Calculated properties

Task: estimate the r2SCAN+rVV10 result for CdGeGa2O5 (space group P3m1).
Answer: conventional cell volume (9 atoms) 104.0 Å³ and volume per atom 11.55 Å³